Within r2SCAN, Y4ScS4 (space group I4/m) is found to have an energy above hull of 48 meV/atom, a cohesive energy of 5.56 eV/atom, a states at Fermi level of 0.63 per eV per atom, an unenhanced Sommerfeld coefficient of 13.32 mJ/(mol K²) and a density of 4.42 g/cm³.

Within r2SCAN, Sc$_{5}$Au$_{4}$Ga (space group P4/mmm) is found to have an energy above hull of 9 meV/atom, a cohesive energy of 4.48 eV/atom, a states at Fermi level of 0.58 per eV per atom, an unenhanced Sommerfeld coefficient of 13.7 mJ/(mol K²), a density of 9.33 g/cm³ and a formation energy with spin-orbit coupling of -0.841 eV/atom.

Within r2SCAN, Mg3Pd2Al9 (space group Immm) is found to have an energy above hull of 88 meV/atom, a cohesive energy of 3.51 eV/atom, a states at Fermi level of 0.28 per eV per atom, an unenhanced Sommerfeld coefficient of 9.1 mJ/(mol K²) and a density of 3.61 g/cm³.

ScHfCo4 (space group F-43m) was studied in r2SCAN, where its energy above hull equals 18 meV/atom, its cohesive energy equals 5.15 eV/atom, its states at Fermi level equals 0.92 per eV per atom, its unenhanced Sommerfeld coefficient equals 13.08 mJ/(mol K²), its density equals 9.36 g/cm³ and its formation energy with spin-orbit coupling equals -0.272 eV/atom.

LiRu$_{2}$Si (space group Fm-3m) was studied in PBEsol+DMFT, where its electronic heat capacity coefficient γ equals 10.544 mJ/(mol K²).

a WNi$_{3}$(100) slab (space group I4/mmm) (d$_{slab}$ = 3.5 Å) was studied in PBEsol+DMFT, where its electronic heat capacity coefficient γ equals 17.048 mJ/(mol K²).

Y$_{6}$Ag$_{2}$C (space group P2$_{1}$/c) was studied in r2SCAN, where its energy above hull equals 1 meV/atom, its cohesive energy equals 4.52 eV/atom, its states at Fermi level equals 1.02 per eV per atom, its unenhanced Sommerfeld coefficient equals 21.69 mJ/(mol K²) and its density equals 5.43 g/cm³.

Ni$_{2}$Co$_{3}$O$_{8}$ (space group C2/m) was studied in r2SCAN, where its energy above hull equals 27 meV/atom, its cohesive energy equals 4.71 eV/atom, its states at Fermi level equals 0.19 per eV per atom, its unenhanced Sommerfeld coefficient equals 5.9 mJ/(mol K²) and its density equals 5.85 g/cm³.

Within r2SCAN, quasi-harmonic to first order, at constant pressure, with the electrons' part, if any, half-Heusler LiAlSi is found to have a heat capacity at constant pressure at 300 K by r2SCAN of 63.9 J/(mol K).

CePdBi (space group F-43m) was studied in r2SCAN+rVV10, where its vibrational entropy (50 K) equals 21.6 J/(mol K), its vibrational entropy (100 K) equals 58.2 J/(mol K), its vibrational entropy (200 K) equals 105.3 J/(mol K), its vibrational entropy (298 K) equals 134.1 J/(mol K), its vibrational entropy (600 K) equals 186.0 J/(mol K) and its vibrational entropy (1000 K) equals 224.1 J/(mol K).

Within r2SCAN, Fe5Co6Rh (space group Cmmm) is found to have an energy above hull of 23 meV/atom, a cohesive energy of 4.92 eV/atom, a states at Fermi level of 0.52 per eV per atom, an unenhanced Sommerfeld coefficient of 14.8 mJ/(mol K²) and a density of 8.73 g/cm³.

Within r2SCAN, Sc$_{2}$Mg$_{5}$Zr (space group Amm2) is found to have an energy above hull of 47 meV/atom, a cohesive energy of 2.79 eV/atom, a states at Fermi level of 0.57 per eV per atom, an unenhanced Sommerfeld coefficient of 10.64 mJ/(mol K²) and a density of 2.78 g/cm³.

Hf$_{2}$NiP (space group P2$_{1}$/m) was studied in PBEsol+DMFT, where its electronic heat capacity coefficient γ equals 5.960 mJ/(mol K²).

Within r2SCAN+rVV10, BiSiSe3 (space group R-3) is found to have a vibrational entropy (50 K) of 32.5 J/(mol K), a vibrational entropy (100 K) of 79.5 J/(mol K), a vibrational entropy (200 K) of 146.0 J/(mol K), a vibrational entropy (298 K) of 190.5 J/(mol K), a vibrational entropy (600 K) of 274.0 J/(mol K) and a vibrational entropy (1000 K) of 337.0 J/(mol K).

Within r2SCAN+rVV10, Th2RuCl2 (space group R-3m) is found to have an energy above hull of 0.0 meV/atom, a cohesive energy of 5.94 eV/atom, a states at Fermi level of 0.21 per eV per atom, an unenhanced Sommerfeld coefficient of 2.40 mJ/(mol K²), a density of 7.65 g/cm³ and a formation energy with spin-orbit coupling of -1.534 eV/atom.

HgPtO$_{2}$ (space group R-3m) was studied in r2SCAN, where its energy above hull equals 124 meV/atom, its cohesive energy equals 3.37 eV/atom, its states at Fermi level equals 0.35 per eV per atom, its unenhanced Sommerfeld coefficient equals 3.28 mJ/(mol K²), its density equals 10.82 g/cm³ and its formation energy with spin-orbit coupling equals -0.420 eV/atom.

Within r2SCAN, Cu$_{3}$AsSe$_{4}$ (space group P-43m) is found to have an energy above hull of 9 meV/atom, a cohesive energy of 3.27 eV/atom, a states at Fermi level of 0.32 per eV per atom, an unenhanced Sommerfeld coefficient of 5.92 mJ/(mol K²) and a density of 5.63 g/cm³. As measured, Cu3AsSe4 (sphalerite) has a density of 5.61 g/cm³ (experimental).

Within r2SCAN, CrPd$_{4}$Au (space group Pmmm) is found to have an energy above hull of 22 meV/atom, a cohesive energy of 4.01 eV/atom, a states at Fermi level of 1.01 per eV per atom, an unenhanced Sommerfeld coefficient of 14.34 mJ/(mol K²), a density of 12.27 g/cm³ and a formation energy with spin-orbit coupling of -0.126 eV/atom.

cubic Ho$_{2}$Ge$_{2}$O$_{7}$ (element: Ho) was studied in r2SCAN, harmonic, where its ratio of the lowest phonon gap's upper edge to its lower (1 if there is no gap) by r2SCAN equals 1.01, its zero-point energy by r2SCAN equals 71.2 meV per atom, its vibrational entropy at 298 K by r2SCAN equals 198 J/(mol K), its mean frequency of Ho's vibrations by r2SCAN equals 135 cm⁻¹, its mean force constant of Ho by r2SCAN equals 253 N/m and its root-mean-square displacement of Ho along one axis at 0 K by r2SCAN equals 0.0312 Å.

a SrMg$_{2}$Rh(001) slab (space group Cmcm) (d$_{slab}$ = 4.0 Å) was studied in PBEsol+DMFT, where its electronic heat capacity coefficient γ equals 4.480 mJ/(mol K²).

Within r2SCAN, LaNiAl$_{4}$ (space group Pmma) is found to have an energy above hull of 79 meV/atom, a cohesive energy of 4.33 eV/atom, a states at Fermi level of 0.60 per eV per atom, an unenhanced Sommerfeld coefficient of 8.52 mJ/(mol K²) and a density of 4.61 g/cm³.

Within r2SCAN+U, SrVO3 (space group P-1) is found to have a vibrational entropy (50 K) of 9.5 J/(mol K), a vibrational entropy (100 K) of 31.5 J/(mol K), a vibrational entropy (200 K) of 74.0 J/(mol K), a vibrational entropy (298 K) of 109.0 J/(mol K), a vibrational entropy (600 K) of 184.0 J/(mol K) and a vibrational entropy (1000 K) of 244.5 J/(mol K).

Within r2SCAN, CuGaCr$_{4}$Se$_{8}$ (space group F-43m) is found to have an energy above hull of 0.0 meV/atom, a cohesive energy of 3.71 eV/atom, a states at Fermi level of 0.012 per eV per atom, an unenhanced Sommerfeld coefficient of 0.4 mJ/(mol K²) and a density of 5.59 g/cm³.

La4Te2S3 (space group Cmce) was studied in r2SCAN+rVV10, where its energy above hull equals 86 meV/atom, its cohesive energy equals 5.65 eV/atom, its states at Fermi level equals 0.24 per eV per atom, its unenhanced Sommerfeld coefficient equals 5.13 mJ/(mol K²), its density equals 6.01 g/cm³ and its formation energy with spin-orbit coupling equals -2.182 eV/atom.